Compound	Symmetry	measured	Functional	Result
In2CaN2	R-3m, no. 166	-	DFT (r2SCAN)	shear modulus μ 67 GPa; Young modulus 167 GPa
Zr4BN2	Cmcm, no. 63	-	DFT (r2SCAN)	shear modulus μ 118 GPa; Young modulus 296 GPa
AlGa2Zn2CuRb2S8	Cc, no. 9	-	DFT (r2SCAN)	shear modulus μ 23 GPa; Young modulus 59 GPa
SnRh2Mg4Ge	P-6m2, no. 187	-	DFT (r2SCAN)	shear modulus μ 48.3 GPa; Young modulus 123 GPa; Poisson ratio 0.28; density 5.61 g cm⁻³; modulus of hydrostatic compression 87.8 GPa; A^U 0.28
HoBO3	R-3c	-	DFT (r2SCAN)	shear modulus μ 63 GPa; Young modulus 168 GPa
IrRh3La2Sb4	P-4m2, no. 115	-	DFT (r2SCAN)	shear modulus μ 38.2 GPa; Young modulus 104 GPa; Poisson ratio 0.36; density 9.65 g cm⁻³; modulus of hydrostatic compression 124 GPa; A^U 0.28
rock-salt InSe	Fm-3m	bulk modulus = 51.2 GPa (rock-salt, high-pressure phase, equation of state extrapolated to zero pressure, powder XRD); InSe (phase not stated): density = 5560 kg/m³	DFT (r2SCAN)	shear modulus μ 11.9 GPa; Young modulus 33.4 GPa; Poisson ratio 0.40; density 6.39 g cm⁻³; modulus of hydrostatic compression 57.8 GPa; A^U 0.73
CuYBaTe3	Cmcm, no. 63	-	r2SCAN+rVV10	shear modulus μ 21.3 GPa; Young modulus 54.7 GPa; Poisson ratio 0.28; density 6.03 g cm⁻³; modulus of hydrostatic compression 41.7 GPa; A^U 1.6
Rb3N2F9	P321, no. 150	-	r2SCAN+rVV10	shear modulus μ 2.8 GPa; Young modulus 7.6 GPa; Poisson ratio 0.34; density 2.64 g cm⁻³; modulus of hydrostatic compression 8.0 GPa; A^U 2.4
BiY5Te4	I4/mmm, no. 139	-	r2SCAN+rVV10	shear modulus μ 28.4 GPa; Young modulus 74.7 GPa; Poisson ratio 0.31; density 6.58 g cm⁻³; modulus of hydrostatic compression 66.7 GPa; A^U 4.2
HfTb3S6	Pnnm, no. 58	-	r2SCAN+rVV10	shear modulus μ 49 GPa; Young modulus 125 GPa
C12H8Ag2FeN8	C2/c	-	r2SCAN+rVV10	shear modulus μ 11.7 GPa; Young modulus 31.2 GPa; Poisson ratio 0.33; density 2.56 g cm⁻³; modulus of hydrostatic compression 28.4 GPa; A^U 5.4
Ga3In2O6N	Imm2, no. 44	-	DFT (r2SCAN)	shear modulus μ 55 GPa; Young modulus 138 GPa
MoAlB4	P6/mmm	-	DFT (r2SCAN)	shear modulus μ 145 GPa; Young modulus 362 GPa
AlZn2Pt2PdTi3	Amm2, no. 38	-	DFT (r2SCAN)	shear modulus μ 78.4 GPa; Young modulus 203 GPa; Poisson ratio 0.30; density 9.77 g cm⁻³; modulus of hydrostatic compression 165 GPa; A^U 0.08
Pd2RhNb	P4/mmm, no. 123	-	DFT (r2SCAN)	shear modulus μ 111 GPa; Young modulus 288 GPa; Poisson ratio 0.30; density 11.3 g cm⁻³; modulus of hydrostatic compression 234 GPa; A^U 0.38